{"compound": "LiMg4AlV4O10", "space_group": "No. 2", "method": "r2SCAN+U", "theoretical energy band gap [eV]": 2.48}